1. Pb3Sn2Se2Te3 (space group R3m): optB88-vdW (remark: doubtful: the gap is so narrow that the bands may be inverted) electron effective mass 0.11 m_0